Simulation summary

CsAlTe2 [C2/c] by PET-OMat-S (machine-learned potential) => unit cell volume (16 atoms) 699.5 Å³, volume per atom 43.72 Å³